Simulation summary

At the DFT-r2SCAN level, VSrH2O [I4/mcm, no. 140] shows a ΔE_hull of 5 meV atom⁻¹, a cohesive energy Ec of 4.20 eV/atom and a density of 4.59 g/cm^3.

According to DFT-r2SCAN, the rubidium indium gallium fluoride Rb2InGaF6 [R-3, no. 148] has a ΔE_hull of 54 meV atom⁻¹, a cohesive energy Ec of 3.97 eV/atom and a density of 4.38 g/cm^3.

According to r²SCAN+rVV10, NpTl3Sb2Se6 [C2/m, no. 12] has a ΔE_hull of 8 meV atom⁻¹, a cohesive energy Ec of 3.52 eV/atom, a density of 7.50 g/cm^3 and a formation enthalpy with spin-orbit coupling of -0.654 eV/atom.

At the DFT-r2SCAN level, Ru3Ba4PoO12 [C2/m, no. 12] shows a ΔE_hull of 13 meV atom⁻¹, a cohesive energy Ec of 5.17 eV/atom, a density of 7.09 g/cm^3 and a formation enthalpy with spin-orbit coupling of -1.974 eV/atom.